DFT results

Within r²SCAN, Y2Zr3Zn2 [R3m] is found to have a plasma frequency of 1.25 eV, a rms Fermi velocity of 2.33 ×10⁵ m/s, a resistivity times mean free path of 79.0 ×10⁻¹⁶ Ω m², a lowest plasma frequency of 0.86 eV, a highest plasma frequency of 1.41 eV and a resistivity times mean free path along best axis of 64.5 ×10⁻¹⁶ Ω m².